Calculated properties

compound  symmetry  theory  remark  net moment [μB/formula unit]
Na3TeF  Pm-3m  r²SCAN+rVV10  -  0.00
monoclinic AgSi<sub>3</sub>As<sub>5</sub>  P2/c, No. 13  r²SCAN+rVV10  -  0.00
orthorhombic Sc<sub>3</sub>Fe<sub>2</sub>CoGe<sub>3</sub>  Pnma, No. 62  r2SCAN  -  0.00
tetragonal SrCo<sub>2</sub>As<sub>2</sub>  I4/mmm, No. 139  r2SCAN  other calculations of this phase find no net moment  1.34